Computed values

[r2SCAN+U] NiO3Sn (space group R-3, no. 148), at 300 K: lattice thermal conductivity = 14 W/(m·K), isotope-pure lattice thermal conductivity (LTC) = 14 W/(m·K), phonon thermal conductivity for a grain size of 100 nm = 6.8 W/(m·K), lattice component of thermal diffusivity = 4.9 mm²/s, isochoric volumetric heat capacity = 2.84 MJ/(m³ K), heat-capacity-weighted anharmonic phonon linewidth as a percentage of frequency = 1.4
[r2SCAN] LaCu2O4 (space group C2/c), at 600 K: lattice contribution to the thermal conductivity parallel to a = 5.6 W/(m·K), κL along b = 6.4 W/(m·K), lattice thermal conductivity κl in the c direction = 5.6 W/(m·K)
[r2SCAN] fluor-topaz (Al2F2O4Si), at 600 K: lattice thermal conductivity = 11 W/(m·K), isotope-pure lattice thermal conductivity (LTC) = 11 W/(m·K), phonon thermal conductivity for a grain size of 100 nm = 8.0 W/(m·K), lattice component of thermal diffusivity = 2.9 mm²/s, isochoric volumetric heat capacity = 3.79 MJ/(m³ K), heat-capacity-weighted anharmonic phonon linewidth as a percentage of frequency = 1.6
[r2SCAN+rVV10] HgMg2Se3 (space group Cc, no. 9), at 300 K: lattice contribution to the thermal conductivity parallel to a = 1.2 W/(m·K), κL along b = 0.96 W/(m·K), lattice thermal conductivity κl in the c direction = 1.3 W/(m·K)
[r2SCAN+rVV10] HgMgSe2 (space group R3m, no. 160), at 300 K: lattice thermal conductivity = 1.6 W/(m·K), isotope-pure lattice thermal conductivity (LTC) = 1.6 W/(m·K), phonon thermal conductivity for a grain size of 100 nm = 1.3 W/(m·K), lattice component of thermal diffusivity = 1.1 mm²/s, isochoric volumetric heat capacity = 1.43 MJ/(m³ K), heat-capacity-weighted anharmonic phonon linewidth as a percentage of frequency = 7.3
[r2SCAN+U] CaO7P2V (space group P-1, no. 2), at 600 K: lattice contribution to the thermal conductivity parallel to a = 1.7 W/(m·K), κL along b = 2.2 W/(m·K), lattice thermal conductivity κl in the c direction = 1.8 W/(m·K)
[r2SCAN+rVV10] Fe2TaTe3 (space group P21/m), at 300 K (remark: metallic, and in good metals electrons carry most of the heat; the lattice part leaves out scattering by electrons, so may be too high): lattice contribution to the thermal conductivity parallel to a = 1.5 W/(m·K), κL along b = 3.7 W/(m·K), lattice thermal conductivity κl in the c direction = 2.3 W/(m·K)
[r2SCAN] O4PdS (space group C2/c, no. 15), at 600 K: lattice contribution to the thermal conductivity parallel to a = 4.2 W/(m·K), κL along b = 1.7 W/(m·K), lattice thermal conductivity κl in the c direction = 4.1 W/(m·K)
[r2SCAN] Cr2MnNa2Se6 (space group C2/m, no. 12), at 300 K: lattice thermal conductivity = 3.3 W/(m·K), isotope-pure lattice thermal conductivity (LTC) = 3.3 W/(m·K), phonon thermal conductivity for a grain size of 100 nm = 2.6 W/(m·K), lattice component of thermal diffusivity = 1.9 mm²/s, isochoric volumetric heat capacity = 1.76 MJ/(m³ K), heat-capacity-weighted anharmonic phonon linewidth as a percentage of frequency = 1.8
[r2SCAN] ScSi4B18C (space group C2/m), at 300 K: lattice thermal conductivity = 14 W/(m·K), isotope-pure lattice thermal conductivity (LTC) = 15 W/(m·K), phonon thermal conductivity for a grain size of 100 nm = 7.3 W/(m·K), lattice component of thermal diffusivity = 6.4 mm²/s, isochoric volumetric heat capacity = 2.20 MJ/(m³ K), heat-capacity-weighted anharmonic phonon linewidth as a percentage of frequency = 0.48
[r2SCAN] BaMgO8S2 (space group R-3, no. 148), at 300 K: lattice thermal conductivity = 2.6 W/(m·K), isotope-pure lattice thermal conductivity (LTC) = 2.6 W/(m·K), phonon thermal conductivity for a grain size of 100 nm = 2.1 W/(m·K), lattice component of thermal diffusivity = 1.2 mm²/s, isochoric volumetric heat capacity = 2.14 MJ/(m³ K), heat-capacity-weighted anharmonic phonon linewidth as a percentage of frequency = 2.3
[r2SCAN] CaCuS2TeY (space group Cmcm, no. 63), at 600 K: lattice thermal conductivity = 1.4 W/(m·K), isotope-pure lattice thermal conductivity (LTC) = 1.4 W/(m·K), phonon thermal conductivity for a grain size of 100 nm = 1.2 W/(m·K), lattice component of thermal diffusivity = 0.86 mm²/s, isochoric volumetric heat capacity = 1.67 MJ/(m³ K), heat-capacity-weighted anharmonic phonon linewidth as a percentage of frequency = 5.5
[r2SCAN] Ga7S10 (space group R32), at 600 K: lattice thermal conductivity = 2.4 W/(m·K), isotope-pure lattice thermal conductivity (LTC) = 2.4 W/(m·K), phonon thermal conductivity for a grain size of 100 nm = 1.4 W/(m·K), lattice component of thermal diffusivity = 1.4 mm²/s, isochoric volumetric heat capacity = 1.77 MJ/(m³ K), heat-capacity-weighted anharmonic phonon linewidth as a percentage of frequency = 2.4
[r2SCAN] NdZnAsO (space group P4/nmm), at 300 K: lattice contribution to the thermal conductivity parallel to a = 7.7 W/(m·K), κL along b = 7.7 W/(m·K), lattice thermal conductivity κl in the c direction = 3.0 W/(m·K)
[r2SCAN+rVV10] AsBiSe (space group Pnma, no. 62), at 600 K: lattice contribution to the thermal conductivity parallel to a = 0.79 W/(m·K), κL along b = 2.1 W/(m·K), lattice thermal conductivity κl in the c direction = 0.60 W/(m·K)
[r2SCAN+rVV10] CdHg2Te3 (space group Cc, no. 9), at 300 K: lattice thermal conductivity = 0.53 W/(m·K), isotope-pure lattice thermal conductivity (LTC) = 0.53 W/(m·K), phonon thermal conductivity for a grain size of 100 nm = 0.41 W/(m·K), lattice component of thermal diffusivity = 0.45 mm²/s, isochoric volumetric heat capacity = 1.17 MJ/(m³ K), heat-capacity-weighted anharmonic phonon linewidth as a percentage of frequency = 6.4